DFT results

GGA-PBE gives fcc Ti a unit cell volume (4 atoms) of 69.12 Å³.